According to r²SCAN+rVV10, monoclinic Br<sub>3</sub>FI<sub>4</sub>Tl<sub>8</sub> [C2/m, monoclinic] has an electrons per atom (filled shells, Br 4p) of 5.3, a band centre from the valence band top (filled shells, Br 4p) of -2.48 eV, an electrons per atom (filled shells, F 2p) of 5.6 and a band centre from the valence band top (filled shells, F 2p) of -3.23 eV.
According to r2SCAN meta-GGA, rhombohedral PSnZr<sub>2</sub> [R3m, rhombohedral] has an electrons per atom (filled shells, Zr 4d) of 3.2, a band centre from the Fermi level (filled shells, Zr 4d) of -2.64 eV, an electrons per atom (filled shells, Sn 5s) of 1.4, a band centre from the Fermi level (filled shells, Sn 5s) of -7.56 eV, an electrons per atom (filled shells, Sn 5p) of 2.8 and a band centre from the Fermi level (filled shells, Sn 5p) of -2.58 eV.
At the r²SCAN+rVV10 level, orthorhombic Ba<sub>2</sub>FeSbSe<sub>5</sub> [Pnma, orthorhombic] shows an electrons per atom (filled shells, Sb 5p) of 2.5, an electrons per atom (filled shells, Se 4p) of 4.9 and a band centre from the valence band top (filled shells, Se 4p) of -2.07 eV.
At the r2SCAN meta-GGA level, hexagonal H<sub>13</sub>LiMg<sub>4</sub>Os<sub>2</sub> [P6<sub>3</sub>/mmc, hexagonal] shows an electrons per atom (filled shells, Os 5d) of 7.6, a band centre from the valence band top (filled shells, Os 5d) of -1.46 eV, an electrons per atom (filled shells, H 1s) of 1.4 and a band centre from the valence band top (filled shells, H 1s) of -3.38 eV.